Computed values

rVV10 gives a two-dimensional (2D) nanosheet of rhombohedral Li2HfCl6 (lithium hafnium chloride) (R-3) (1-layer slab) a cleavage energy Ecl of 0.23 J m-2.